Simulation summary

GaBSb2 [No. 160], (11-20) surface, d_slab = 8.1 Å by DFT (PBE) => average distance from each atom to its closest neighbor 2.374 Å, film thickness (nucleus to nucleus) 7.275 Å, minimum distance between any two atoms 2.260 Å
SrCaFe2O5 [C2] by r2SCAN+U => energy by which FM order is favored over the best competing order -239 meV per magnetic atom
Ga2NP [No. 156] by revTPSS (remark: doubtful: it includes the strain energy of another functional's geometry) => ΔEf -0.2 eV atom⁻¹
K2CrS2 [No. 72], double counting: following, kelvin: 600 by PBEsol+DMFT at 600 K, paramagnetic => Eg (DMFT, paramagnetic) 0.0 eV, DMFT long-time local moment along one axis in the paramagnetic state, maximum over sites 3.8 μ_B, largest DMFT instantaneous on-site magnetic moment (z component) 3.94 μ_B